Task: estimate the DFT-r2SCAN result for cubic Y12Cu6Sn (space group Im-3, cubic).
Answer: unit cell volume 967.9 Å³, number of formula units Z 2 and volume per atom 25.47 Å³

Task: estimate the SevenNet-l3i5 (machine-learned potential) result for cubic Pr3GaC (space group Pm-3m, cubic).
Answer: unit cell volume (Z = 1) 135.1 Å³ and volume per atom 27.01 Å³

Task: estimate the optB88-vdW result for full-Heusler Pd2HfIn.
Answer: unit cell volume (Z = 4) 285.0 Å³ and volume per atom 17.81 Å³

Task: estimate the DFT-r2SCAN result for Zr2BiAs (space group R-3m).
Answer: unit cell volume (hexagonal axes) 279.9 Å³ and number of formula units Z 3